Simulation summary

When AgKSO₄ in No. 159 is calculated with r2SCAN shifted to the HSE06 gap, the optical absorption edge at 1 μm⁻¹ (direct transitions only) is 5.32 eV, the computed absorption edge offset above Eg is 0.91 eV, the optical absorption edge at 10 μm⁻¹ (direct transitions only) is 6.48 eV, the α_dir(589 nm) is 0.00 per μm and the ideal solar cell efficiency for a 0.5 μm thick absorber with direct absorption only is 0.0 %.